Computed values

crystal	space group	system	functional	result
Cs2MoI3Br3	P-3m1	+2% biaxial strain in the (0001) plane	DFT-r2SCAN	calculated VBM–CBM gap 0.00 eV
NpPbTl2Cl8	P2/m	-	r²SCAN+U	modulus of the Np atomic spin moment with SO coupling 2.72 μ_B; net μ_spin (SOC) 2.88 μB per formula unit